Simulation summary

Zn2PtNi (I4/mmm) was studied in r²SCAN, where its Bader volume averaged over Ni sites equals 11.8 Å^3, its Bader volume averaged over Pt sites equals 18.9 Å^3 and its Bader volume averaged over Zn sites equals 10.6 Å^3.
Bi2AgK2Cs3 (R-3m) was studied in r2SCAN+rVV10, where its Bader volume averaged over Cs sites equals 41.6 Å^3, its Bader volume averaged over K sites equals 25.2 Å^3, its Bader volume averaged over Ag sites equals 32.4 Å^3 and its Bader volume averaged over Bi sites equals 65.2 Å^3.
Within r2SCAN+rVV10, C8H8CuN4NaO2Se4 (P21/c) is found to have a Bader volume averaged over Se sites of 28.5 Å^3.
In2Zn2Ba3Ge4 (P-3m1) was studied in r²SCAN, where its Bader volume averaged over Ba sites equals 28.6 Å^3, its Bader volume averaged over Zn sites equals 21.9 Å^3, its Bader volume averaged over In sites equals 25.4 Å^3 and its Bader volume averaged over Ge sites equals 32.0 Å^3.
Li3Sb11S18 (P1) was studied in r2SCAN+rVV10, where its Bader volume averaged over Li sites equals 3.9 Å^3, its Bader volume averaged over Sb sites equals 22.3 Å^3 and its Bader volume averaged over S sites equals 28.2 Å^3.
Sc4Co2Ir (R-3m) was studied in r²SCAN, where its Bader volume averaged over Sc sites equals 12.0 Å^3, its Bader volume averaged over Co sites equals 25.0 Å^3 and its Bader volume averaged over Ir sites equals 25.8 Å^3.
Within r²SCAN, PtFe3Sb8 (P2/m) is found to have a Bader volume averaged over Fe sites of 13.4 Å^3, a Bader volume averaged over Pt sites of 22.1 Å^3 and a Bader volume averaged over Sb sites of 24.8 Å^3.
Within r²SCAN, Pd2ScGe3 (I4/mmm) is found to have a Bader volume averaged over Sc sites of 12.5 Å^3, a Bader volume averaged over Pd sites of 19.8 Å^3 and a Bader volume averaged over Ge sites of 18.1 Å^3.
Within r2SCAN+rVV10, CePbLi2Br8 (P-1) is found to have a Bader volume averaged over Li sites of 4.0 Å^3, a Bader volume averaged over Pb sites of 25.3 Å^3, a Bader volume averaged over Ce sites of 18.8 Å^3 and a Bader volume averaged over Br sites of 40.5 Å^3.
Ga3Ni13Ge6 (P3_121) was studied in r²SCAN, where its Bader volume averaged over Ni sites equals 11.1 Å^3, its Bader volume averaged over Ga sites equals 12.4 Å^3 and its Bader volume averaged over Ge sites equals 13.7 Å^3.
Within r2SCAN+rVV10, LiRb2PS4 (P-1) is found to have a Bader volume averaged over Rb sites of 27.9 Å^3, a Bader volume averaged over Li sites of 3.6 Å^3, a Bader volume averaged over P sites of 10.4 Å^3 and a Bader volume averaged over S sites of 33.7 Å^3.
Within r2SCAN+rVV10, vacancy-ordered double perovskite rubidium hexachloropalladate(IV) (Fm-3m) is found to have a Bader volume averaged over Rb sites of 26.0 Å^3, a Bader volume averaged over Pd sites of 12.5 Å^3 and a Bader volume averaged over Cl sites of 28.3 Å^3.
Zn4Pd5Sc (P4/mmm) was studied in r²SCAN, where its Bader volume averaged over Sc sites equals 10.0 Å^3, its Bader volume averaged over Pd sites equals 18.1 Å^3 and its Bader volume averaged over Zn sites equals 11.7 Å^3.
Within r²SCAN, Zr3HfO8 (I-42m) is found to have a Bader volume averaged over Hf sites of 9.8 Å^3, a Bader volume averaged over Zr sites of 9.8 Å^3 and a Bader volume averaged over O sites of 12.0 Å^3.
Ca3GaBi3 (Pnma) was studied in r2SCAN+rVV10, where its Bader volume averaged over Ca sites equals 15.7 Å^3, its Bader volume averaged over Ga sites equals 22.0 Å^3 and its Bader volume averaged over Bi sites equals 48.7 Å^3.
Within r2SCAN+U, Ra2Cu2AmNbO8 (P4/mmm) is found to have a Bader volume averaged over Ra sites of 24.5 Å^3, a Bader volume averaged over Cu sites of 10.4 Å^3, a Bader volume averaged over Am sites of 16.1 Å^3, a Bader volume averaged over Nb sites of 8.7 Å^3 and a Bader volume averaged over O sites of 12.4 Å^3.
SrAm2Se4 (I-42d) was studied in r2SCAN+rVV10, where its Bader volume averaged over Sr sites equals 17.9 Å^3, its Bader volume averaged over Am sites equals 20.9 Å^3 and its Bader volume averaged over Se sites equals 29.6 Å^3.
Within r²SCAN, Ba3GaB3O9 (R-3) is found to have a Bader volume averaged over Ba sites of 23.0 Å^3, a Bader volume averaged over Ga sites of 7.1 Å^3, a Bader volume averaged over B sites of 1.5 Å^3 and a Bader volume averaged over O sites of 14.4 Å^3.
Within r2SCAN+U, Ba3Fe2ZrO8 (P-3m1) is found to have a Bader volume averaged over Ba sites of 23.9 Å^3, a Bader volume averaged over Fe sites of 9.6 Å^3, a Bader volume averaged over Zr sites of 9.9 Å^3 and a Bader volume averaged over O sites of 15.4 Å^3.
Within r²SCAN, AlGa3Cu4La2 (P-4m2) is found to have a Bader volume averaged over La sites of 21.9 Å^3, a Bader volume averaged over Cu sites of 18.1 Å^3, a Bader volume averaged over Ga sites of 18.4 Å^3 and a Bader volume averaged over Al sites of 12.5 Å^3.
Within r²SCAN, InZn6Cu6 (Immm) is found to have a Bader volume averaged over Cu sites of 12.7 Å^3, a Bader volume averaged over Zn sites of 13.5 Å^3 and a Bader volume averaged over In sites of 19.3 Å^3.
Ag6Pd6Sr (Immm) was studied in r²SCAN, where its Bader volume averaged over Sr sites equals 18.1 Å^3, its Bader volume averaged over Pd sites equals 17.7 Å^3 and its Bader volume averaged over Ag sites equals 17.9 Å^3.
ZrCrAgS4 (P2/m) was studied in r²SCAN, where its Bader volume averaged over Ag sites equals 18.5 Å^3, its Bader volume averaged over Cr sites equals 9.8 Å^3, its Bader volume averaged over Zr sites equals 12.2 Å^3 and its Bader volume averaged over S sites equals 25.8 Å^3.
Pd12La2As7 (P-3) was studied in r²SCAN, where its Bader volume averaged over La sites equals 21.2 Å^3, its Bader volume averaged over Pd sites equals 17.0 Å^3 and its Bader volume averaged over As sites equals 16.9 Å^3.